r2SCAN+rVV10 gives PtTiF7 (P-1, triclinic) a crystallographic density Dx of 5.30 g/cm³, an energy above the lowest-energy combination of other phases of 62 meV/atom and a cohesive energy of the solid of 4.49 eV per atom.

r2SCAN predicts that K4HfTi3Te8 (R-3m, rhombohedral) has a crystallographic density Dx of 4.99 g/cm³, an energy above the lowest-energy combination of other phases of 12 meV/atom, a cohesive energy of the solid of 3.69 eV per atom and an electronic density of states at the Fermi level N(EF) of 0.30 per eV per atom.

r2SCAN gives LiCd2GaS4 (I-42m, tetragonal) a crystallographic density Dx of 3.93 g/cm³, an energy above the lowest-energy combination of other phases of 6 meV/atom and a cohesive energy of the solid of 3.28 eV per atom.

r2SCAN predicts that Ti3WN6 (R-3m) has a crystallographic density Dx of 5.40 g/cm³, a cohesive energy of the solid of 6.08 eV per atom and an electronic density of states at the Fermi level N(EF) of 0.02 per eV per atom.

r2SCAN gives Co2IrPd6 (P-3m1, trigonal) a crystallographic density Dx of 12.45 g/cm³, a cohesive energy of the solid of 4.55 eV per atom and an electronic density of states at the Fermi level N(EF) of 1.083 per eV per atom.

r2SCAN predicts that Fe5Al4Si (C2/m, monoclinic) has a crystallographic density Dx of 5.83 g/cm³, an energy above the lowest-energy combination of other phases of 66 meV/atom, a cohesive energy of the solid of 4.43 eV per atom and an electronic density of states at the Fermi level N(EF) of 0.66 per eV per atom.

PBEsol predicts that wurtzite zinc sulfide has a crystallographic density Dx of 4.199 g/cm³, an average nearest-neighbor distance of 2.320 Å, an a-axis length of 3.785 Å, a c-axis lattice parameter of 6.212 Å and an average distance from the Zn site to its 4 nearest neighbors of 2.322 Å. As measured, it has a density of 4.09 g/cm³ (wurtzite 2H, X-ray density) and a = 3.82, c = 6.25 Å (wurtzite).

r2SCAN+rVV10 predicts that amorphous Sn54Ga37Si9 oxide (remark: a learned potential made the glass) has a dens. of 5.817 g/cm³, a Young's modulus E of 124.979 GPa, a mean coordination of the cations of 5.302, an average bond length d_avg of 1.984 Å and a formation energy per atom of -1.925 eV per atom.

r2SCAN+rVV10 gives amorphous aluminum zirconium hafnium oxide (Al0.56Zr0.39Hf0.05O1.72) (remark: a learned potential made the glass) a mass density ρm of 4.53 g/cm³.

revTPSS gives TaNiB (Pnma, orthorhombic) a crystallographic density Dx of 12.94 g/cm³ and an electronic density of states at the Fermi level N(EF) of 0.09 per eV per atom.

r2SCAN+U gives Li2Co(CO3)2 (P21/c) a crystallographic density Dx of 3.01 g/cm³ and an energy above the lowest-energy combination of other phases of 97 meV/atom.

r2SCAN+rVV10 gives amorphous tantalum silicon oxide (Ta0.6Si0.4O2.3) (remark: a learned potential made the glass) a dens. of 5.460 g/cm³, a Young's modulus E of 85.711 GPa, a mean coordination of the cations of 4.889, an average bond length d_avg of 1.834 Å and a formation energy per atom of -2.990 eV per atom.

r2SCAN+rVV10 predicts that PtSc2S4 (P-1, triclinic) has a crystallographic density Dx of 4.81 g/cm³ and a cohesive energy of the solid of 5.51 eV per atom.

r2SCAN+U predicts that FeCrTeO6 (P42nm) has a crystallographic density Dx of 5.76 g/cm³ and an energy above the lowest-energy combination of other phases of 2 meV/atom.

r2SCAN+rVV10 predicts that amorphous aluminum hafnium oxide (Al0.56Hf0.44O1.72) (remark: a learned potential made the glass) has a mass density ρm of 6.50 g/cm³.

r2SCAN+rVV10 gives AgPS (Pnma, orthorhombic) a crystallographic density Dx of 4.63 g/cm³, an energy above the lowest-energy combination of other phases of 39 meV/atom and a cohesive energy of the solid of 3.41 eV per atom.

r2SCAN+rVV10 gives amorphous Se-Si-Ge (34 at.% Si and 8 at.% Ge, balance Se) (remark: a learned potential made the glass) a mass density ρm of 3.52 g/cm³.

LDA gives Lu4NiN3 (P4mm, tetragonal) a crystallographic density Dx of 12.16 g/cm³, an energy above the lowest-energy combination of other phases of 52 meV/atom and an electronic density of states at the Fermi level N(EF) of 0.19 per eV per atom.

r2SCAN gives iron platinum (Cm, monoclinic) a crystallographic density Dx of 14.8 g/cm³. Experimentally, FePt (P4/mmm) has a density of 15.5 g/cm³ (equiatomic permanent-magnet alloy).

r2SCAN gives Mn2C (P-31m) a crystallographic density Dx of 6.50 g/cm³.

r2SCAN predicts that palladium silicide (Immm, orthorhombic) has a crystallographic density Dx of 9.525 g/cm³, an average nearest-neighbor distance of 2.501 Å, an a-axis length of 2.949 Å, a lattice parameter b of 2.950 Å, a c-axis lattice parameter of 9.656 Å and an average distance from the Pd site to its 12 nearest neighbors of 2.780 Å. In the lab, Pd2Si (hexagonal) shows a density of 9.462 g/cm³ (large cell with 96 formula units, X-ray density).

r2SCAN+rVV10 gives amorphous Si33.3Ca9.4O20.1N37.3 (remark: a learned potential made the glass) a dens. of 2.881 g/cm³, a Young's modulus E of 139.988 GPa, a mean coordination of the cations of 4.436, an average bond length d_avg of 1.946 Å and a formation energy per atom of -1.803 eV per atom.

r2SCAN gives amorphous Fe-P-B-Ta (24 at.% P, 10 at.% B and 6 at.% Ta, balance Fe) (remark: a learned potential made the glass) a dens. of 7.612 g/cm³ and a formation energy per atom of -0.157 eV per atom.

r2SCAN+rVV10 gives amorphous IGTO (In:Sn:Ga = 49:36:15) (remark: a learned potential made the glass) a dens. of 6.614 g/cm³, a Young's modulus E of 118.365 GPa, a mean coordination of the cations of 5.604, an average bond length d_avg of 2.094 Å and a formation energy per atom of -1.807 eV per atom.

r2SCAN gives Ti2Ga2N (P21/m) a crystallographic density Dx of 5.84 g/cm³, an energy above the lowest-energy combination of other phases of 111 meV/atom, a cohesive energy of the solid of 4.94 eV per atom and an electronic density of states at the Fermi level N(EF) of 0.48 per eV per atom.

r2SCAN+rVV10 gives GeTa2Te6 (P-1, triclinic) a crystallographic density Dx of 7.73 g/cm³, an energy above the lowest-energy combination of other phases of 35 meV/atom, a cohesive energy of the solid of 4.28 eV per atom and an electronic density of states at the Fermi level N(EF) of 0.05 per eV per atom.

r2SCAN gives LaAl2GaN4 (Pmm2, orthorhombic) a crystallographic density Dx of 5.143 g/cm³, an average nearest-neighbor distance of 1.980 Å, an a-axis length of 3.308 Å, a lattice parameter b of 6.872 Å, a c-axis lattice parameter of 4.525 Å and an average distance from the La site to its 4 nearest neighbors of 2.367 Å.

r2SCAN predicts that Y3BiN2 (I4/mmm, tetragonal) has a crystallographic density Dx of 6.78 g/cm³, an energy above the lowest-energy combination of other phases of 108 meV/atom, a cohesive energy of the solid of 5.61 eV per atom and an electronic density of states at the Fermi level N(EF) of 0.05 per eV per atom.

r2SCAN predicts that Cu2ZnSnSe4 (Pmn21) has a crystallographic density Dx of 5.629 g/cm³, an average nearest-neighbor distance of 2.433 Å, an a-axis length of 8.016 Å, a lattice parameter b of 6.960 Å, a c-axis lattice parameter of 6.632 Å and an average bond length from Se to its 4 closest atoms of 2.470 Å. Experiment gives Cu2ZnSnSe4 (tetragonal, I-4) a density of 5.68 g/cm³.

r2SCAN gives TaCo3 (P63/mmc, hexagonal) a crystallographic density Dx of 12.46 g/cm³, an energy above the lowest-energy combination of other phases of 25 meV/atom and an electronic density of states at the Fermi level N(EF) of 0.60 per eV per atom. In the lab, TaCo3 (α, Cu3Au type, Pm-3m) shows a density of 12.25 g/cm³ (X-ray density, metastable phase, X-ray diffraction).

r2SCAN gives SrAu4S3 (P21/m) a crystallographic density Dx of 8.40 g/cm³, an energy above the lowest-energy combination of other phases of 18 meV/atom and a cohesive energy of the solid of 3.73 eV per atom.

r2SCAN gives amorphous Fe76B24 (remark: a learned potential made the glass) a mass density ρm of 7.27 g/cm³.